Hf₂Co₂SnSb [I4̄2d] / r2SCAN+DMFT at 600 K with no U on the anions and a fixed double counting, paramagnetic, from the conductivity under 0.5 eV / ħω_p (DMFT, σ(ω) integrated from 0 to 0.5 eV): 2.98 eV